{"formula": "BaAgBi", "sg": "No. 194", "xc": "r²SCAN+rVV10", "unit cell volume [Å³]": 196.4, "number of formula units Z": 2}